DFT results

r2SCAN+rVV10 shifted to the HSE06 gap gives the rubidium potassium calcium antimonide RbKCa₂Sb₂ [No. 99] a computed absorption edge offset above E_g of 0.27 eV, a photon energy hν at the 10 per micron onset of direct absorption of 2.73 eV, a direct-transition absorption coefficient α(589 nm) of 0.00 per μm and a limiting efficiency of a 0.5-micrometre-thick solar cell based on the direct absorption spectrum of 12.1 %.
r2SCAN+rVV10 with HSE06 band edges predicts that Fd-3m MgSc2S4(110) on P21/m ZrSe3(001) has a VBO (MgSc₂S₄ − ZrSe₃) of -0.387 eV and a CBO (MgSc₂S₄ − ZrSe₃) of 1.27 eV.
r²SCAN predicts that BaAg5Ga2 [Immm] has an interband part of Im ε(ω) at a photon energy of 3 eV of 4.7 and an interband part of Im ε(ω) at a photon energy of 5 eV of 6.2.
HSE predicts that Sb in place of Si at the interface of NiSi2(111) on Si(111), type A (1.95×10¹⁴ per cm²) (remark: a nearly equal site gives another shift; a lone dopant may differ; an idealized interface; the same calculation in r2SCAN failed its lab check) has a solute segregation energy ΔE_seg referenced to a bulk-like site in Si of -0.71 eV, an impurity segregation energy (interface minus bulk NiSi₂) of -1.31 eV, a solute partitioning energy from silicon into NiSi₂ of 0.60 eV and a ΔΦ_Bn (doped − undoped) of -0.31 eV.
r2SCAN+rVV10, against HSE06's band edges predicts that cobalt replacing antimony (CoSb) in ScSb₃Te₆ [No. 166] has an energy separation between the deepest defect level and the nearest band edge of 0.29 eV and a defect luminescence band maximum of 0.58 eV.
WC predicts that Nb₄GeSiN₂ [No. 187] has a computed band gap E_g of 0.00 eV.
r2SCAN with HSE06 band edges predicts that indium on the copper site (InCu) in 3R-copper indium oxide (under the most favorable growth conditions for the defect) (remark: further charges may be stable) has an energy of formation for net charge +2 with the electron chemical potential at the VBM of 0.81 eV, an energy of formation for net charge +1 with the electron chemical potential at the VBM of 1.32 eV and an energy of formation for net charge 0 with the electron chemical potential at the VBM of 2.49 eV.
r²SCAN gives Ni2HfSb [P63/mmc] a reflectance (λ = 450 nm) of 44 %, a reflectance (λ = 550 nm) of 48 %, a reflectance (λ = 633 nm) of 46 % and a reflectance (λ = 650 nm) of 45 %.
AM05 gives Ti2CuSn [P4/mmm] a lowest optical phonon frequency at Γ (imaginary shown as negative) of 133.1 cm^-1.
r²SCAN gives Ag 3d in C₁₄H₁₈Ag₂I₄N₂ [No. 2] (reference: silver, in space group 225) a core-electron binding energy (CEBE) measured from the VB top of 367.22 eV, a core-level binding energy shift of -1.08 eV, an initial-state contribution to the core-level shift of -2.51 eV and a final-state contribution to the core-level shift of 1.44 eV.
r2SCAN+U predicts that the indium gallium chromium oxide InGaCr₂O₆ [No. 146] has a rigidity modulus of 103 GPa, a Young's modulus E of 266 GPa, a Poisson ratio (ν) of 0.30, a density ρ of 6.14 g/cm^3, a K of 215 GPa and a universal anisotropy index A^U of 0.07.
r2SCAN with HSE06 band edges predicts that lithium replacing zinc (LiZn) in ZnSc₂O₄ spinel has a luminescence band width at 300 K for capture of an electron by the defect with charge 0 of 0.64 eV.
r²SCAN predicts that the Ti-Nb-Ir compound TiNb₂Ir₅ [No. 55] has a main component V_zz of the EFG tensor at Ti of 1.68 ×10²¹ V/m², a η of the EFG at Ti of 0.97, a magnitude of the Ti quadrupole coupling constant of 10.0 MHz, a highest zero-field quadrupole resonance frequency of the Ti nuclei of 1.93 MHz, a main component V_zz of the EFG tensor at Nb of -1.66 ×10²¹ V/m² and a η of the EFG at Nb of 0.63.
r2SCAN + spin-orbit coupling gives electrons in HoAgSn [P63mc] (remark: The undoped crystal's own electrons and holes change the coefficient by 10 μV/K or more up to 10²¹ per cm³ at 300 K, up to 10²¹ at 600 K and up to 10²¹ at 900 K, and the second set's often at heavier doping and lower temperature too. Those values hang on the overlap, and on giving electrons and holes the same relaxation time. r2SCAN can close a real gap. In the DFT code and without spin-orbit coupling, HSE06 gives these bands no gap) a Seebeck coefficient S at T = 900 K and doping concentration 1e+18 cm⁻³ of -31 uV/K, a Seebeck coefficient S at T = 900 K and doping concentration 1e+19 cm⁻³ of -31 uV/K, a Seebeck coefficient S at T = 900 K and doping concentration 1e+20 cm⁻³ of -32 uV/K and a Seebeck coefficient S at T = 900 K and doping concentration 1e+21 cm⁻³ of -36 uV/K.
r2SCAN+rVV10 predicts that the thallium beryllium gallium bromide TlBeGaBr₄ [No. 11] has a computed E_g^dir of 3.29 eV and a computed fundamental gap including spin–orbit effects of 3.04 eV.
r²SCAN predicts that ScZr2TiO [P4/mmm] has a worst-axis ρ_0λ of 24.2 ×10⁻¹⁶ Ω m².
r²SCAN gives the V-Ru-Pt compound V₄Ru₃Pt₂ [No. 12] an abs(m_spin) on Ru (SOC) of 0.22 μB and a total spin mag. moment incl. SO coupling of 2.13 μB per formula unit.
r2SCAN+U gives the silver chromium oxide Ag₂CrO₂ [No. 164] an average atomic basin volume of silver from Bader analysis of 17.6 Å³, an average atomic basin volume of chromium from Bader analysis of 7.5 Å³ and an average atomic basin volume of oxygen from Bader analysis of 11.3 Å³.
r2SCAN + spin-orbit coupling gives electron carriers in Mg₂P₂Se₆ [No. 148] a Seebeck coefficient S at T = 900 K and doping concentration 1e+18 cm⁻³ of -719 uV/K, a Seebeck coefficient S at T = 900 K and doping concentration 1e+19 cm⁻³ of -520 uV/K, a Seebeck coefficient S at T = 900 K and doping concentration 1e+20 cm⁻³ of -324 uV/K and a Seebeck coefficient S at T = 900 K and doping concentration 1e+21 cm⁻³ of -142 uV/K.
GGA-PBEsol gives orthorhombic MnCoSi [Pnma] (+1% uniaxial strain along [010]) a net magnetization of 1.09 μ_B/atom.
r²SCAN gives the lanthanum scandium iridium antimonide La₂ScIr₄Sb₃ [No. 115] a λ at the reflectance dip of 720 nm and a reflectance at the local minimum of the reflection spectrum of 41 %.
r²SCAN gives half-Heusler YAuSn [F-43m] a bulk modulus B_0 of 89 GPa.
r2SCAN+U gives Li2BaMnV2O8 [P-3] an rms displacement of V along c at 298 K of 0.074 angstrom, an rms displacement of V perpendicular to c at 298 K of 0.071 angstrom, an rms displacement of O along c at 298 K of 0.097 angstrom and an rms displacement of O perpendicular to c at 298 K of 0.096 angstrom.
r²SCAN gives the scandium aluminum nitride ScAlN₂ [No. 6] a computed largest spacing between adjacent energy levels near the Fermi level of 3.536 eV and a computed ε(lowest unoccupied) − ε(highest occupied) of 3.536 eV.
r2SCAN+rVV10 and r2SCAN predicts that MgHg2Te3 [Cc] has a second-order elastic constant C44 of 11.2 GPa, a second-order elastic constant C55 of 11.3 GPa, a second-order elastic constant C66 of 15.0 GPa, a second-order elastic constant C15 of 5.1 GPa, a second-order elastic constant C25 of -5.5 GPa and a second-order elastic constant C35 of -0.3 GPa.
r²SCAN predicts that the Mg-Ir-In compound Mg₃IrIn [No. 11] has a shortest Mg–Mg bond length of 2.68 angstrom, a nearest-neighbour Mg–Ir distance of 2.78 angstrom and a nearest-neighbour Ir–In distance of 2.86 angstrom.
r²SCAN predicts that YMg2Sn3 [Cmmm] has a rigidity modulus of 18.8 GPa, a Young's modulus E of 50.8 GPa, a Poisson ratio (ν) of 0.35, a density ρ of 5.64 g/cm^3, a K of 57.0 GPa and a universal anisotropy index A^U of 0.90.
r2SCAN+U gives Co₂P₂O₇ (dicobalt diphosphate) [No. 14] a net magnetization of 0.00 μ_B/atom.
r²SCAN gives the Sc-Pd-Pt compound Sc₄PdPt₂ [No. 166] a second-order elastic constant C11 of 174 GPa, a second-order elastic constant C12 of 91.4 GPa, a second-order elastic constant C13 of 88.8 GPa, a second-order elastic constant C33 of 167 GPa, a second-order elastic constant C44 of 53.3 GPa and a second-order elastic constant C14 of 9.0 GPa.
HSE predicts that the potassium neodymium niobium oxide KNd₂NbO₆ [No. 12] has an electronic part of the relative permittivity (ε_el) of 3.67, a refr. index of 1.92, a n_max − n_min of 0.033, a reflectivity below the band gap of 0.099 and a high-frequency polarizability α_∞ of 17.0 Å³ per formula unit.
r2SCAN+rVV10 gives C2H6Br2S [P21/c] an effective electron mass in the c direction of 3.3 mₑ and an electron effective mass along [010] of 3.7 mₑ.
r2SCAN+rVV10 predicts that GaOBr (gallium oxide bromide) [No. 29] has a hull distance of 5 meV per atom, a cohesive energy E_c of 4.05 eV per atom and a density ρ of 4.35 g/cm^3.